Calculated properties

compound & symmetry & theory & remark & result \\
\hline
tetragonal In(110) contact on orthorhombic SrSi6N8(100) & - & r2SCAN+rVV10 with HSE06 band edges & this method failed a lab check: a barrier's change between two metals on one substrate & electron barrier 1.56 eV; hole barrier 2.89 eV \\
NaAc2InTe4 & P2/m & r2SCAN+rVV10 & - & mean electron effective mass 0.51 electron masses \\
SrCdSi (strontium cadmium silicide) & #194 & WC & - & lowest optical phonon at the zone centre (negative if imaginary) 28.14 cm⁻¹ \\
TlBaO2Br & #63 & DFT (r2SCAN) & - & electrons per atom (filled shells, Br 4p) 5.4; band centre from the valence band top (filled shells, Br 4p) -2.42 eV; electrons per atom (filled shells, O 2p) 5.1; band centre from the valence band top (filled shells, O 2p) -1.17 eV \\